{"compound": "chalcopyrite CdSnP2", "space_group": "I-42d", "system": "at 600 K", "method": "r²SCAN+rVV10", "Λ_median of heat-carrying phonons [nm]": 120, "v_median of heat-carrying phonons [km s⁻¹]": 2.4, "median relaxation time of heat-carrying phonons [ps]": 53}
{"compound": "WSe2", "space_group": "P63mc", "system": "at 600 K", "method": "r²SCAN+rVV10", "Λ_median of heat-carrying phonons [nm]": 73, "v_median of heat-carrying phonons [km s⁻¹]": 2.6, "median relaxation time of heat-carrying phonons [ps]": 24}
{"compound": "Dy3BeCrS7", "space_group": "P63, No. 173", "system": "calculated at 600 K", "method": "r2SCAN meta-GGA", "Λ_median of heat-carrying phonons [nm]": 20, "v_median of heat-carrying phonons [km s⁻¹]": 2.4, "median relaxation time of heat-carrying phonons [ps]": 6.2}
{"compound": "half-Heusler TbNiSb", "space_group": "F-43m, No. 216", "system": "calculated at 300 K", "method": "r2SCAN meta-GGA", "Λ_median of heat-carrying phonons [nm]": 29, "v_median of heat-carrying phonons [km s⁻¹]": 2.4, "median relaxation time of heat-carrying phonons [ps]": 12}
{"compound": "Cr2VSe4", "space_group": "C2/m, No. 12", "system": "calculated at 600 K", "method": "r2SCAN meta-GGA", "Λ_median of heat-carrying phonons [nm]": 19, "v_median of heat-carrying phonons [km s⁻¹]": 2.4, "median relaxation time of heat-carrying phonons [ps]": 7.5}
{"compound": "LaCo3O6", "space_group": "C2/m, No. 12", "system": "calculated at 600 K", "method": "r²SCAN+U", "Λ_median of heat-carrying phonons [nm]": 14, "v_median of heat-carrying phonons [km s⁻¹]": 4.1, "median relaxation time of heat-carrying phonons [ps]": 3.2}
{"compound": "BaAsF5", "space_group": "P-1, No. 2", "system": "calculated at 300 K", "method": "r2SCAN meta-GGA", "Λ_median of heat-carrying phonons [nm]": 5.1, "v_median of heat-carrying phonons [km s⁻¹]": 1.7, "median relaxation time of heat-carrying phonons [ps]": 2.9}
{"compound": "Sn3O4", "space_group": "P21/c, No. 14", "system": "calculated at 600 K", "method": "r²SCAN+rVV10", "Λ_median of heat-carrying phonons [nm]": 38, "v_median of heat-carrying phonons [km s⁻¹]": 2.2, "median relaxation time of heat-carrying phonons [ps]": 14}
{"compound": "CdAl4P4Se", "space_group": "R3m, No. 160", "system": "calculated at 300 K", "method": "r2SCAN meta-GGA", "Λ_median of heat-carrying phonons [nm]": 45, "v_median of heat-carrying phonons [km s⁻¹]": 3.1, "median relaxation time of heat-carrying phonons [ps]": 15}
{"compound": "BeP2O6", "space_group": "P21/c", "system": "at 300 K", "method": "r2SCAN meta-GGA", "Λ_median of heat-carrying phonons [nm]": 7.2, "v_median of heat-carrying phonons [km s⁻¹]": 3.0, "median relaxation time of heat-carrying phonons [ps]": 3.0}
{"compound": "Yb3P6O6N8", "space_group": "P-3", "system": "at 600 K", "method": "r2SCAN meta-GGA", "Λ_median of heat-carrying phonons [nm]": 0.83, "v_median of heat-carrying phonons [km s⁻¹]": 1.7, "median relaxation time of heat-carrying phonons [ps]": 0.53}
{"compound": "CsGaS2-mC16", "space_group": "C2/c, No. 15", "system": "calculated at 300 K", "method": "r²SCAN+rVV10", "Λ_median of heat-carrying phonons [nm]": 9.8, "v_median of heat-carrying phonons [km s⁻¹]": 2.6, "median relaxation time of heat-carrying phonons [ps]": 3.3}
{"compound": "Mn3O2F4", "space_group": "P42/mnm, No. 136", "system": "calculated at 300 K", "method": "r²SCAN+U", "Λ_median of heat-carrying phonons [nm]": 19, "v_median of heat-carrying phonons [km s⁻¹]": 3.1, "median relaxation time of heat-carrying phonons [ps]": 5.5}
{"compound": "Fe3OF5", "space_group": "C2/m, No. 12", "system": "calculated at 600 K", "method": "r²SCAN+U", "Λ_median of heat-carrying phonons [nm]": 8.2, "v_median of heat-carrying phonons [km s⁻¹]": 2.9, "median relaxation time of heat-carrying phonons [ps]": 2.5}
{"compound": "Ca6HfS8", "space_group": "Fm-3m", "system": "at 600 K", "method": "r2SCAN meta-GGA", "Λ_median of heat-carrying phonons [nm]": 13, "v_median of heat-carrying phonons [km s⁻¹]": 2.7, "median relaxation time of heat-carrying phonons [ps]": 4.9}
{"compound": "Mg2Cr3VS8", "space_group": "R-3m", "system": "at 600 K", "method": "r2SCAN meta-GGA", "Λ_median of heat-carrying phonons [nm]": 29, "v_median of heat-carrying phonons [km s⁻¹]": 3.6, "median relaxation time of heat-carrying phonons [ps]": 7.3}